carbonyl diazide (CON6) (Pnma, no. 62) by r2SCAN+rVV10 => unit cell volume 409.6 Å³, number of atoms in the cell 32